Computed values

* intermetallic Sc$_3$IrGa$_5$ (space group P$\bar{6}$2m, No. 189): r²SCAN C$_{11}$ 187 GPa, C$_{12}$ 57.7 GPa, C$_{13}$ 76.7 GPa, C$_{33}$ 199 GPa, C$_{44}$ 86.5 GPa
* Sm6Co2Ga (space group Immm): r²SCAN C$_{11}$ 86.3 GPa, C$_{12}$ 31.2 GPa, C$_{13}$ 36.7 GPa, C$_{22}$ 78.1 GPa, C$_{23}$ 33.8 GPa, C$_{33}$ 76.3 GPa
* Li4SrP2 (space group R-3m): r²SCAN C$_{11}$ 108 GPa, C$_{12}$ 19.3 GPa, C$_{13}$ 11.4 GPa, C$_{33}$ 99.1 GPa, C$_{44}$ 30.3 GPa, C$_{14}$ 3.7 GPa
* silver manganese oxide (Ag$_3$MnO$_4$) (space group C2/c, No. 15): r2SCAN+U C$_{44}$ 8.8 GPa, C$_{55}$ 15.1 GPa, C$_{66}$ 18.5 GPa, C$_{15}$ -0.5 GPa, C$_{25}$ -0.1 GPa, C$_{35}$ 0.8 GPa
* intermetallic CaZn$_2$Al$_6$ (space group P4/mmm, No. 123): r²SCAN C$_{11}$ 116 GPa, C$_{12}$ 60.2 GPa, C$_{13}$ 48.2 GPa, C$_{33}$ 145 GPa, C$_{44}$ 31.3 GPa, C$_{66}$ 42.3 GPa
* NaZnHP2O7 (space group P-1): r²SCAN C$_{45}$ 1.4 GPa, C$_{46}$ 2.7 GPa, C$_{56}$ -1.8 GPa
* KSb$_4$F$_{13}$ (space group I$\bar{4}$, No. 82): r²SCAN C$_{11}$ 35.7 GPa, C$_{12}$ 11.1 GPa, C$_{13}$ 16.1 GPa, C$_{33}$ 49.5 GPa, C$_{44}$ 10.7 GPa, C$_{66}$ 10.6 GPa
* SrPtGeSi (space group Cmcm, No. 63): r²SCAN C$_{44}$ 48.3 GPa, C$_{55}$ 35.2 GPa, C$_{66}$ 45.3 GPa
* C6H5FN2O4 (space group Pc): r2SCAN+rVV10 (remark: elastically unstable) C$_{11}$ 15.5 GPa, C$_{12}$ 8.6 GPa, C$_{13}$ 11.7 GPa, C$_{22}$ 13.5 GPa, C$_{23}$ 8.1 GPa, C$_{33}$ 25.6 GPa
* niobium nickel phosphide (Nb$_2$NiP) (space group P2$_1$/m, No. 11): r²SCAN C$_{11}$ 386 GPa, C$_{12}$ 155 GPa, C$_{13}$ 148 GPa, C$_{22}$ 382 GPa, C$_{23}$ 163 GPa, C$_{33}$ 337 GPa
* intermetallic La$_2$NiPt (space group P2$_1$/m, No. 11): r²SCAN C$_{44}$ 18.6 GPa, C$_{55}$ 16.1 GPa, C$_{66}$ 27.8 GPa, C$_{15}$ -2.1 GPa, C$_{25}$ 2.8 GPa, C$_{35}$ -2.8 GPa
* intermetallic Hf$_2$NiCu$_3$Ga$_2$ (space group P3m1, No. 156): r²SCAN C$_{11}$ 257 GPa, C$_{12}$ 117 GPa, C$_{13}$ 92.6 GPa, C$_{33}$ 267 GPa, C$_{44}$ 72.7 GPa, C$_{14}$ 12.7 GPa
* silver aluminum chromium sulfide (Ag$_2$AlCr$_2$S$_6$) (space group C2/m, No. 12): r²SCAN C$_{46}$ 1.7 GPa
* intermetallic NbCrNi$_6$ (space group Pmm2, No. 25): r²SCAN C$_{44}$ 86.5 GPa, C$_{55}$ 74.1 GPa, C$_{66}$ 59.2 GPa
* K$_2$ZnP$_4$O$_{12}$ (space group Cc, No. 9): r²SCAN C$_{44}$ 25.0 GPa, C$_{55}$ 26.9 GPa, C$_{66}$ 22.3 GPa, C$_{15}$ -3.9 GPa, C$_{25}$ 7.4 GPa, C$_{35}$ -5.0 GPa
* C10H10BrNS (space group P-1): r2SCAN+rVV10 C$_{11}$ 20.4 GPa, C$_{12}$ 7.9 GPa, C$_{13}$ 6.7 GPa, C$_{22}$ 29.8 GPa, C$_{23}$ 8.5 GPa, C$_{33}$ 19.3 GPa
* intermetallic TaPtGa (space group F$\bar{4}$3m, No. 216): r²SCAN C$_{11}$ 264 GPa, C$_{12}$ 159 GPa, C$_{44}$ 103 GPa
* gadolinium copper oxide (GdCu$_2$O$_4$) (space group I4$_1$/a, No. 88): r²SCAN C$_{16}$ 26.2 GPa
* VSbO$_2$ (space group C2/m, No. 12): r2SCAN+U C$_{46}$ -5.2 GPa
* RbH$_2$I$_3$O$_9$ (space group P1, No. 1): r²SCAN C$_{45}$ -1.3 GPa, C$_{46}$ 1.3 GPa, C$_{56}$ -0.5 GPa
* YAu2Al3 (space group C2/m): r²SCAN C$_{44}$ 61.8 GPa, C$_{55}$ 35.1 GPa, C$_{66}$ 50.6 GPa, C$_{15}$ 2.2 GPa, C$_{25}$ 4.5 GPa, C$_{35}$ -2.1 GPa
* ordered Ba$_{0.5}$Sr$_{0.5}$Ag (space group Fm$\bar{3}$m, No. 225): r²SCAN C$_{11}$ 45.9 GPa, C$_{12}$ 19.2 GPa, C$_{44}$ 13.2 GPa
* bismuth iron vanadium oxide (BiFeVO$_5$) (space group P$\bar{1}$, No. 2): r2SCAN+U C$_{24}$ 4.5 GPa, C$_{25}$ 4.4 GPa, C$_{26}$ 4.3 GPa, C$_{34}$ 2.6 GPa, C$_{35}$ -19.5 GPa, C$_{36}$ 11.1 GPa
* L21 Cu$_2$TiIn: r²SCAN C$_{11}$ 166 GPa, C$_{12}$ 119 GPa, C$_{44}$ 90.4 GPa